Calculations on MnB2O4 (P21/c) with r²SCAN+U yield a conduction-band effective mass at 6° from [10−1] of 5.9 m0, an electron effective mass along b of 7.7 m0 and a conduction-band effective mass at 6° from [101] of 12 m0. Calculations on triclinic Na4O5Te (P-1) with DFT (r2SCAN) yield a conduction-band effective mass at 19° from [111] of 0.44 m0, a conduction-band effective mass at 6° from [11−1] of 0.46 m0 and a conduction-band effective mass at 5° from [1−10] of 0.54 m0. With r²SCAN+rVV10, we obtain for monoclinic Se6Sn5Sr (C2/m) an effective electron mass in the a direction of 0.11 m0, an electron effective mass perpendicular to the ab plane of 0.17 m0 and an electron effective mass along b of 0.21 m0. Calculations on Mn2SnF6 (C2/m) with r²SCAN+U yield an electron effective mass along b of 0.64 m0, an electron effective mass at 3° from the a axis of 1.3 m0 and an electron effective mass at 3° from the normal to the ab plane of 10 m0. With r²SCAN+U, we obtain for MgFeCr4O8 (Cm) an electron mass 9° off the c-axis of 0.83 m0, an electron effective mass along b of 0.89 m0 and a me* (9° from a*) of 1.4 m0. With DFT (r2SCAN), we obtain for hexagonal Ba4F6O (P6_3mc) an in-plane electron effective mass m*ab of 0.88 m0 and an electron effective mass me* along the c direction of 0.65 m0. Calculations on monoclinic Mg2N2Zn (C2/m) with DFT (r2SCAN) yield a me* (15° from a*) of 0.18 m0, an electron mass 15° off the c-axis of 0.24 m0 and an electron effective mass along b of 0.29 m0. With r²SCAN+rVV10, we obtain for hexagonal H2I4NdTb (P-6m2) an in-plane electron effective mass m*ab of 1.4 m0 and an electron effective mass me* along the c direction of 0.65 m0. Calculations on triclinic C12H18N4NiO3 (P-1) with r²SCAN+rVV10 yield a conduction-band effective mass at 20° from [011] of 1.9 m0 and an electron effective mass at 6° from the a axis of 5.0 m0. Calculations on ErWO4Cl (C2/m) with DFT (r2SCAN) yield a conduction-band effective mass at 5° from [10−1] of 1.1 m0, an electron effective mass along b of 1.3 m0 and an electron effective mass at 23° from the normal to the ab plane of 2.0 m0. Calculations on monoclinic C6H6AgLiN4 (P2_1/c) with r²SCAN+rVV10 yield an electron mass 7° off the c-axis of 0.64 m0, a me* (7° from a*) of 2.5 m0 and an electron effective mass along b of 40 m0. With DFT (r2SCAN), we obtain for trigonal FeH8Mg2Sr (P-3m1) an in-plane electron effective mass m*ab of 0.86 m0 and an electron effective mass me* along the c direction of 0.70 m0.